Computed values

tetragonal AuPd₂V in P4/mmm by PBEsol+DMFT -> maximum PM-phase persistent d-shell moment 0.800 μB, instantaneous d-shell moment (maximum over sites) 2.116 μB, quasiparticle mass enhancement 1.523